orthorhombic Cu3AsS4 (Pmn21), Hg_Cu (site 1 of 2), substituted fraction x = 1/12; r2SCAN+rVV10; substitution energy 1.20 eV
monoclinic Al5N4As (Cm), Si_Al (next to 4 N), substituted fraction x = 1/15; PBEsol; substitution energy 1.34 eV
tetragonal CaTiNbIr2 (I-4m2), Ba_Ca, substituted fraction x = 1/5; HSE06; substitution energy 1.14 eV
tetragonal Cu2ZnSnSe4 (I-42m), Ru_Cu, substituted fraction x = 1/8; PET-OMat-S (machine-learned potential); substitution energy 1.95 eV